First-principles data

Within HSE06, tetragonal sodium gadolinium chromium oxide NaGdCr2O8 (space group I-4m2, No. 119) is found to have a calculated bandgap of 3.51 eV.